First-principles data

formula & space group & method & width of hyperbolic range [eV] & mean interband ε2 from 800 to 2500 nm \\
\hline
BaAg$_3$Si & I4mm & r2SCAN & 0.00 & 24 \\
PaPtBe & P6$_3$/mmc & r2SCAN & 0.00 & 31 \\
RhPt$_3$B$_2$ & C2/m & r2SCAN & 0.00 & 23 \\
Zr$_6$MnAu$_2$ & P$\bar{6}$2m & r2SCAN & 0.00 & 52 \\
WPd6Cu & P4/mmm & r2SCAN & 0.00 & 52 \\
CaRhSn & P4/nmm & r2SCAN & 0.00 & 19 \\
CaLaMg$_2$Au$_4$ & R$\bar{3}$m & r2SCAN & 0.00 & 28 \\
Ba2Pt4Ga3Sn & P-4m2 & r2SCAN & 0.00 & 36 \\
Ba$_2$Pd$_4$Ge$_3$Sb & P$\bar{4}$m2 & r2SCAN & 0.00 & 34 \\
Ba2AgZn2Al & Ibam & r2SCAN & 0.00 & 34 \\
Ca$_5$Mg$_2$Zn$_2$Ga & P4/mbm & r2SCAN & 0.00 & 31 \\
Ba$_3$Au$_4$Al$_2$ & C2/m & r2SCAN & 0.00 & 36 \\
Ba2Zn5Ge & Cmcm & r2SCAN & 0.00 & 39 \\
La$_2$Ni$_3$Si$_2$ & C2/m & r2SCAN & 0.00 & 35 \\
Y$_4$CuGe$_8$ & Pmm2 & r2SCAN & 0.00 & 31 \\
Ca$_2$Ni$_4$CuGe$_3$ & P$\bar{4}$m2 & r2SCAN & 0.00 & 31 \\
La$_2$RhCu$_3$Sn$_4$ & P$\bar{4}$m2 & r2SCAN & 0.00 & 32 \\
Ca2NiCu3Ga4 & P-4m2 & r2SCAN & 0.00 & 42 \\
Ba$_3$Zn$_9$Ga$_2$ & Immm & r2SCAN & 0.00 & 42 \\
Ca$_2$GaSi & Amm2 & r2SCAN & 0.38 & 7.1 \\
Ti$_8$PtAu$_3$ & P4/mmm & r2SCAN & 0.00 & 37 \\
Ca2Pt4AuGa3 & P-4m2 & r2SCAN & 0.00 & 39 \\
Mg$_2$AuZn$_3$ & Fmmm & r2SCAN & 0.00 & 44 \\
ordered Ga$_{0.75}$Al$_{0.25}$ & Imm2 & r2SCAN & 0.00 & 86 \\
Y$_2$Au$_3$Zn$_6$ & P$\bar{6}$2m & r2SCAN & 0.00 & 57 \\
La$_2$AgSi & Amm2 & r2SCAN & 0.00 & 30 \\
Sr$_2$YAu$_4$Ga$_3$ & P$\bar{4}$m2 & r2SCAN & 0.00 & 38 \\
MgPtGa$_6$ & C2/m & r2SCAN & 0.00 & 63 \\
CaNiSi & P21/c & r2SCAN & 0.00 & 33 \\
BaAu$_3$Ga & P4/nmm & r2SCAN & 0.00 & 33 \\
Zn4Ga9Al11 & Cmmm & r2SCAN & 0.00 & 117 \\
La$_2$IrPd$_3$Sn$_4$ & P$\bar{4}$m2 & r2SCAN & 0.00 & 31 \\